1. ScNiCuSn [F-43m]: r2SCAN meta-GGA nearest neighbours (Ni–Sn) 2.72 Å, nearest neighbours (Sc–Cu) 2.72 Å, nearest neighbours (Sc–Ni) 2.72 Å
2. Al₀.₄₂₈₆O₀.₄₂₈₆N₀.₁₄₂₉ glass, point defect C_N: HSE06 hybrid DFT (remark: this method failed its lab check in oxides; a learned potential made the glass) standard deviation over sites of the transition level above valence band (+2/+1) 0.47 eV, standard deviation over sites of the transition level above valence band (+1/0) 0.88 eV, standard deviation over sites of the transition level above valence band (0/-1) 0.23 eV, standard deviation over sites of the transition level above valence band (+2/0) 0.55 eV, standard deviation over sites of the transition level above valence band (+1/-1) 0.49 eV